DFT results

crystal, symmetry, functional, remark, result
WRu4Ir, Amm2, DFT-PBEsol, -, unit cell volume 165.9 Å³; number of atoms in the cell 12
La8GeSe3S4, R-3m, r2SCAN+rVV10, -, "conventional cell volume (hexagonal axes, Z = 3) 1297 Å³"
cubic zirconium(IV) oxide, Fm-3m, DFT-PBEsol, doubtful, unit cell volume (Z = 4) 129.6 Å³
Nb5Mo, Cmmm, DFT-HSE06, -, cell volume 208.4 Å³; number of atoms in the cell 12
cubic perovskite BaCrO3, Pm-3m, SCAN, not the ground state, unit-cell volume 60.68 Å³; number of formula units Z 1; volume per atom 12.14 Å³
SrCoS2O8, C2/m, PET-OMat-S (machine-learned potential), -, unit cell volume (24 atoms) 328.0 Å³
LiAu5Al, P4/mmm, PET-OMat-S (machine-learned potential), -, volume of the conventional unit cell 124.0 Å³; number of atoms in the cell 7; volume per atom 17.72 Å³
RbIF2, C2/m, DFT-PBEsol, -, cell volume V 228.8 Å³; number of formula units Z 2
Tl2Cu2GeTe4, Fmm2, DFT-PBEsol, -, unit cell volume (36 atoms) 947.5 Å³
lutetium(III) fluoride, P-3m1, DFT-r2SCAN, -, conventional cell volume (Z = 1) 55.61 Å³
Ba2CaSe3, P-3m1, OFR2, -, cell volume (6 atoms) 190.0 Å³
chromic fluoride, R-3c, DFT (LDA), -, unit cell volume (hexagonal axes) 260.6 Å³; number of atoms in the cell 24
MgHg2CdTe4, I-42m, HSE06+D3, -, unit-cell volume 529.0 Å³; number of atoms in the cell 16; volume per atom 33.06 Å³
Rh3Te8, R-3, r2SCAN+rVV10, -, cell volume (hexagonal axes) 808.8 Å³; number of atoms in the cell 33
LaNi3In2, P6/mmm, DFT-r2SCAN, -, cell volume V (18 atoms) 324.2 Å³
HgInGaTe4, Aem2, optB88-vdW, -, volume of the conventional unit cell (28 atoms) 973.8 Å³